DFT results

| Crystal | Symmetry | Case | Functional | Remark | Result |
|---|---|---|---|---|---|
| β-trisilicon tetranitride | - | O-for-N substitution paired with an O-for-N substitution | r2SCAN | the host may rearrange around O_N–O_N(-2) | transition level above valence band (0/-2) 3.61 eV |
| zinc gallium aluminum oxide (ZnGaAlO4) | No. 74 | Li-for-Zn substitution | r2SCAN with HSE06 band edges | further charges may be stable | transition level above valence band (0/-1) 1.01 eV; transition level below conduction band (0/-1) 4.09 eV |